Simulation summary

| compound | space group | theory | result |
|---|---|---|---|
| FeSi-type RuSi | - | LDA | cell volume (8 atoms) 101.6 Å³ |
| Sc3Y3AsTe5 | Cm | r²SCAN+rVV10 | unit-cell volume 636.6 Å³; number of formula units Z 2; volume per atom 26.52 Å³ |
| CeLiNH2 | Cmcm | r²SCAN+rVV10 | cell volume V 245.6 Å³; number of formula units Z 4 |
| Re2B | P63/mmc | r2SCAN | volume of the conventional unit cell 71.76 Å³; number of atoms in the cell 6; volume per atom 11.96 Å³ |
| CaSbBr | Fdd2 | PET-MAD-S 1.6 (machine-learned potential) | conventional cell volume (24 atoms) 760.1 Å³ |
| CsNaCaH4 | I4mm | PET-OMAD-S+D3(BJ) (machine-learned potential) | unit cell volume (Z = 2) 255.9 Å³; volume per atom 18.28 Å³ |
| Cu3PSe4 | P-43m | SG4 | volume of the conventional unit cell 160.7 Å³; number of atoms in the cell 8 |
| PtTiSe4 | P-3m1 | r²SCAN+D3(BJ) | volume of the unit cell (Z = 2) 261.3 Å³ |
| ordered WSe0.25Te1.75 | P3m1 | vdW-DF2 | volume of the unit cell 351.8 Å³; number of atoms in the cell 12 |
| zinc blende BeO | - | r2SCAN | unit cell volume (Z = 4) 54.70 Å³ |
| GaZn2PN4 | Pmn21 | r2SCAN | cell volume 169.8 Å³; number of atoms in the cell 16 |
| 4H-SiC | - | HSE06 | volume of the unit cell 82.24 Å³; number of formula units Z 4 |
| Al2W3Ti3C4 | P-3m1 | PBEsol | cell volume 145.3 Å³; number of atoms in the cell 12 |
| GaAlSrB2O7 | R3 | MACE-MPA-0 (machine-learned potential) | unit cell volume (hexagonal axes, Z = 3) 529.7 Å³; volume per atom 14.71 Å³ |
| SiGe | R3m | LDA | unit cell volume (hexagonal axes, 30 atoms) 624.7 Å³ |
| ZrS2 | I41/amd | PET-MAD-S 1.6+D3(BJ) (machine-learned potential) | unit-cell volume (12 atoms) 278.7 Å³ |
| Al2InPt | P-3m1 | PET-OMAD-S (machine-learned potential) | unit-cell volume 80.58 Å³; number of atoms in the cell 4; volume per atom 20.14 Å³ |
| Ga2O3 | R3m | PBEsol | unit cell volume (hexagonal axes, 15 atoms) 153.9 Å³ |
| trirutile Fe2TeO6 | - | r²SCAN+rVV10 | cell volume V (Z = 2) 192.1 Å³; volume per atom 10.67 Å³ |
| AlIr2LaCa | Imm2 | r2SCAN | cell volume V 213.7 Å³; number of formula units Z 2; volume per atom 21.37 Å³ |
| Ga3AlN2As2 | P3m1 | HSE06 | cell volume V (8 atoms) 131.0 Å³; volume per atom 16.38 Å³ |
| Ta6CN5 | P-31m | r2SCAN | volume of the unit cell 127.8 Å³; number of atoms in the cell 12; volume per atom 10.65 Å³ |
| Pt2TiLi | P4/mmm | LDA | unit-cell volume (Z = 1) 55.03 Å³ |
| Cu3Pt | Pm-3m | r2SCAN | conventional cell volume (Z = 1) 50.21 Å³; volume per atom 12.55 Å³ |
| Na6GeS | P-6m2 | PBE | unit-cell volume (Z = 1) 208.3 Å³ |
| NaZnSb | P4/nmm | PBE | conventional cell volume 149.9 Å³; number of formula units Z 2; volume per atom 24.99 Å³ |
| ZnMgSrN2 | I4mm | PET-OMAD-S (machine-learned potential) | unit cell volume 158.8 Å³; number of formula units Z 2 |
| MoNaCs2F6 | Fm-3m | r²SCAN+U | unit cell volume (Z = 4) 692.4 Å³ |
| OsLuCa2O6 | P21/c | r2SCAN | unit cell volume 250.8 Å³; number of formula units Z 2 |
| RuIr2Co | Cm | PBEsol | cell volume (8 atoms) 104.3 Å³; volume per atom 13.04 Å³ |
| GaCoEr | Pnma | r2SCAN | cell volume V 210.1 Å³; number of atoms in the cell 12 |
| WHfO5 | Pmn21 | PBE | cell volume 203.4 Å³; number of atoms in the cell 14 |